Simulation summary

At the r2SCAN level, CaLa2HfO6 in P2_1/c, #14 shows a cell volume (Z = 2) of 289.6 Å³.
According to OFR2, Ba3CaTa2O9 in P-3m1 has a cell volume of 217.9 Å³, a number of atoms in the cell of 15 and a volume per atom of 14.53 Å³.